DFT results

With DFT-HSE06, we obtain for Bi(N$_3$)$_3$ (P-1) a theoretical band gap of 3.0 eV.